Simulation summary

Task: estimate the EAM (force field) result for CoAu$_{3}$ (P4/mmm, No. 123) (remark: not the ground state).
Answer: bulk modulus B 175 GPa

Task: estimate the DFT (r2SCAN) result for Ca$_{2}$MgGa$_{3}$Al$_{4}$ (P$\bar{4}$m2, No. 115).
Answer: 450 nm reflectance 62 %, 550 nm reflectance 59 %, 633 nm reflectance 59 % and 650 nm reflectance 58 %

Task: estimate the r2SCAN+U result for CrTiSbO$_{6}$ (P4$_{2}$nm, No. 102).
Answer: convex hull distance ΔE$_{hull}$ 2 meV/atom, ρ$_{calc}$ 5.47 g cm⁻³ and formation enthalpy with spin-orbit coupling -2.425 eV atom⁻¹

Task: estimate the DFT (r2SCAN) result for Y10In3Sn3 (P-62m).
Answer: nearest-neighbour Y–Sn distance 3.10 Å and nearest-neighbour Y–In distance 3.11 Å

Task: estimate the r2SCAN+U result for Ba$_{3}$Fe$_{2}$WO$_{9}$ (P6$_{3}$mc, No. 186) (calculated at 300 K).
Answer: frequency at 50% cumulative lattice thermal conductivity for 100 nm grains 62 1/cm and frequency at 90% cumulative lattice thermal conductivity for 100 nm grains 195 1/cm

Task: estimate the DFT (r2SCAN) result for LaRh$_{2}$O$_{6}$ (P$\bar{3}$1m, No. 162).
Answer: CBM effective mass 12.00 m_0

Task: estimate the DFT (r2SCAN) result for La$_{9}$Y$_{2}$Sc (P4/mmm, No. 123).
Answer: net spin moment 0.00 μB/atom

Task: estimate the r2SCAN+D3(BJ) result for the (11-20) surface of CaPdCuZn (R3m) (8.5 Å film).
Answer: density of states within about 0.2 eV of the Fermi energy 0.431 states/eV per atom

Q: What does r2SCAN+SOC give for Ca$_{2}$MgSb$_{2}$ (Cmc2$_{1}$, No. 36) (remark: The undoped crystal's own electrons and holes change the coefficient by 10 μV/K or more up to 10¹⁸ per cm³ at 900 K, and the second set's often at heavier doping and lower temperature too. Those values hang on the gap, and on giving electrons and holes the same relaxation time. r2SCAN usually makes a gap too narrow. HSE06 gives these bands a gap of 0.85 eV)?
A: The a-axis electrical conductivity per relaxation time σ/τ of the undoped material at 600 K is 0.0057 ×10¹⁸ per Ω m s, the a-axis electrical conductivity per relaxation time σ/τ of the undoped material at 900 K is 0.10 ×10¹⁸ per Ω m s, the intrinsic σ/τ along b at 600 K is 0.0020 ×10¹⁸ per Ω m s, the intrinsic σ/τ along b at 900 K is 0.036 ×10¹⁸ per Ω m s, the c-axis electrical conductivity per relaxation time σ/τ of the undoped material at 600 K is 0.0036 ×10¹⁸ per Ω m s and the c-axis electrical conductivity per relaxation time σ/τ of the undoped material at 900 K is 0.056 ×10¹⁸ per Ω m s.

Q: What does DFT (r2SCAN) give for Sc$_{3}$Ru$_{3}$SiAs$_{2}$ (P$\bar{6}$2m, No. 189) (remark: metallic, and in good metals electrons carry most of the heat)?
A: The Pugh's ratio B/G is 1.75, the longitudinal elastic wave velocity (v$_{l}$) is 6.42 km/s, the transverse elastic wave velocity v$_{t}$ is 3.66 km/s, the average sound velocity is 4.07 km/s, the Debye temperature is 482 K and the κ$_{L}$,min is 1.2 W/m·K.

Q: What does optB88-vdW give for post-perovskite CaPtO$_{3}$?
A: The isotropic shear modulus is 73.7 GPa, the orientation-averaged Young's modulus is 191 GPa, the isotropic Poisson's ratio is 0.298, the C11 is 339 GPa, the C12 is 95.6 GPa and the C13 is 65.2 GPa.

Task: estimate the DFT (r2SCAN) result for MnFeSn (Cmcm, No. 63).
Answer: nearest-neighbour Fe–Sn distance 2.57 Å and nearest-neighbour Mn–Fe distance 2.74 Å